Calculated properties

C36H38 [P-1] was studied in r2SCAN+rVV10, where its electron density of states mass equals 8.7 m_e, its effective density of conduction states at 300 K equals 6.4e+20 per cm³, its distance to the next conduction band equals 0.73 eV, its hole mass equals 7.9 m_e, its hole density of states mass equals 8.3 m_e and its effective density of valence states at 300 K equals 6e+20 per cm³.
Within DFT (r2SCAN), NaCuGa2Se4 [I-4] is found to have an electron density of states mass of 0.15 m_e, an effective density of conduction states at 300 K of 1.4e+18 per cm³, a distance to the next conduction band of 1.53 eV, a hole mass of 1.3 m_e, a hole density of states mass of 1.5 m_e and an effective density of valence states at 300 K of 4.5e+19 per cm³.
Within DFT (r2SCAN), RbTlSbF5 [Cmcm] is found to have an electron density of states mass of 0.97 m_e, an effective density of conduction states at 300 K of 2.4e+19 per cm³, a distance to the next conduction band of 0.06 eV, a hole mass of 4.3 m_e, a hole density of states mass of 3.8 m_e and an effective density of valence states at 300 K of 1.8e+20 per cm³.
Within r2SCAN+rVV10, ordered HgI0.5Br0.5 [I4mm] is found to have an electron density of states mass of 0.67 m_e, an effective density of conduction states at 300 K of 1.4e+19 per cm³, a distance to the next conduction band of 3.77 eV, a hole mass of 0.87 m_e, a hole density of states mass of 2.3 m_e and an effective density of valence states at 300 K of 8.6e+19 per cm³.